| Formula | Space group | System | Functional | Remark | Result |
|---|---|---|---|---|---|
| orthorhombic MnFe4Si3 | Amm2 | - | PBEsol+DMFT at 600 K with a fixed double counting, paramagnetic | - | charge gap of the paramagnetic DMFT solution 0.0 eV; maximum DMFT instantaneous local moment √⟨m_z²⟩ 2.84 μB; largest screened local moment along one axis from paramagnetic DMFT 2.30 μB |
| V2PdGa | P4/mmm | - | r²SCAN | - | reflectance at 450 nm 54 %; reflectance at 550 nm 53 %; reflectance at 633 nm 49 %; reflectance at 650 nm 50 % |
| monoclinic SeI3 | C2/m | - | r2SCAN+rVV10 | - | electron density-of-states effective mass 1.6 mₑ; effective DOS Nc (T = 300 K) 5.3e+19 cm⁻³; spacing of the two lowest CBs 0.20 eV; hole eff. mass 0.47 mₑ; valence-band density-of-states effective mass 1.7 mₑ; effective density of states in the valence band at room temperature 5.7e+19 cm⁻³ |
| orthorhombic TiGe2SiO8 | Cmmm | - | LAK | - | theoretical lowest direct band-gap energy E_dir 2.458 eV |
| rhombohedral KGdS2 | R-3m | temp. 300 K | r2SCAN+rVV10 | - | frequency below which phonons contribute 50% of κL 64 cm^-1; frequency below which phonons contribute 90% of κL 124 cm^-1 |
| tetragonal MnFeZnGa | I-4m2 | - | r²SCAN | - | density of electronic states at εF 0.36 per eV per atom |
| hexagonal KClF2 | P63/mmc | - | HSE | - | average volume per atom 23.4 Å³/atom |
| CuS(0001) [P63/mmc]/RbTbSe2(0001) [R-3m] | - | - | r2SCAN+rVV10 with HSE06 band edges | this method failed a lab check: a barrier's change between two metals on one substrate; 4f levels left out | n-type barrier height 2.50 eV; p-type barrier height 0.04 eV |
| RaAcCuTe3 | Cmcm | - | r2SCAN+rVV10 | - | average volume per atom 35.8 Å³/atom |
| Al2O3 covered by largely disordered AgRu, with 4.5 O/nm² at the interface | - | - | r2SCAN with HSE06 band edges | a learned potential made the glass; doubtful | p-type barrier height 3.299 eV |
| Bi2FeTiO6 | Pm | - | r2SCAN+U | - | pressure derivative of the band gap -59.2 meV/GPa; theoretical volume deformation potential of the band gap aV 3.59 eV; theoretical change in the smallest direct energy gap per unit volumetric strain 3.59 eV; logarithmic derivative of the magnetic moment with respect to volume 0.01; K 60.5 GPa |
| AuSn2Bi | P4/mmm | - | PET-OMat-S (machine-learned potential) | without LO-TO splitting | highest optical phonon frequency at Γ 112 cm^-1 |
| AlB2-type lutetium diboride | - | - | GGA-PBE | - | ΔHf -0.68 eV atom⁻¹ |
| orthorhombic Gd3Ru2Ge3 | Cmcm | - | r²SCAN | - | 4s-projected electron count per Ge site in the occupied bands 1.3; Ge 4s-band center vs. EF (occupied states) -8.83 eV; 4p-projected electron count per Ge site in the occupied bands 2.8; Ge 4p-band center vs. EF (occupied states) -2.83 eV |
| rhombohedral LiLaTe2 | R-3m | - | PBEsol+D3 | without LO-TO splitting | highest optical phonon frequency at Γ 240 cm^-1 |
| zinc-blende aluminum antimonide | - | H interstitial (H_{i}) | r2SCAN+rVV10 with HSE06 band edges | - | ZPL energy for hole capture by the 0 charge state 1.07 eV; structural relaxation energy after a defect of charge 0 captures a hole 0.35 eV; avg. phonon energy (h⁺ capture at q = 0) 145 meV; classical activation barrier to radiationless hole capture at a centre of charge 0 0.38 eV; free-to-bound emission peak (radiative hole capture, initial q = 0) 0.72 eV; emission linewidth at room temperature for hole capture by the 0 charge state 0.53 eV |